[r2SCAN+D3(BJ)] β-V2O5: mean distance from V to its nearest neighbour = 1.592 Å